DFT results

LaPdMnGe2 (I-4m2) was studied in WC, where its net magnetic moment equals 3.80 μB per formula unit.
Within r²SCAN, monoclinic Ti3TaFe2NiIrAs4 (#8) is found to have a net magnetic moment of 0.00 μB per formula unit.
Within r²SCAN, monoclinic V5C2 (#12) is found to have a net magnetic moment of 0.00 μB per formula unit.
orthorhombic Ru3Co (#71) was studied in GGA-PBEsol (remark: doubtful: it relaxed to a cell whose proportions differ from the given one's by over 8%; another spin order may be lower), where its net magnetic moment equals 1.17 μB per formula unit.
CuMnS2 (Pnma) was studied in r²SCAN, where its net magnetic moment equals 0.00 μB per formula unit.
Sc4SeS4 (I4/m) was studied in r²SCAN, where its net magnetic moment equals 0.00 μB per formula unit.
Within GGA-PBEsol, MnFe3 (P4/mmm) (remark: other calculations of this phase find no net moment) is found to have a net magnetic moment of 7.28 μB per formula unit.
rhombohedral InCrO3 (#161) was studied in GGA-PBEsol, where its net magnetic moment equals 3.0 μB per formula unit.
Within r²SCAN, filled skutterudite CeFe4Sb12 is found to have a net magnetic moment of 0.00 μB per formula unit.
cubic Ru2FePb (#225) was studied in LDA (VWN) (remark: another spin order may be lower), where its net magnetic moment equals 4.12 μB per formula unit.
Within PBE+U, trigonal CsVSe2O8 (#150) (remark: another spin order may be lower) is found to have a net magnetic moment of 2.00 μB per formula unit.
NiPt2Cu (P4/mmm) was studied in r²SCAN, where its net magnetic moment equals 1.37 μB per formula unit.
hexagonal YPd3Zn2 (#194) was studied in r²SCAN, where its net magnetic moment equals 0.00 μB per formula unit.
Mn3Fe5 (Cmm2) was studied in GGA-PBEsol (remark: another spin order may be lower), where its net magnetic moment equals 13.03 μB per formula unit.
Within r²SCAN, bixbyite-type dipraseodymium trioxide (remark: 4f moments left out) is found to have a net magnetic moment of 0.00 μB per formula unit.
Ta2Nb2CrN5 (P-6m2) was studied in LAK (remark: another spin order may be lower), where its net magnetic moment equals 1.20 μB per formula unit.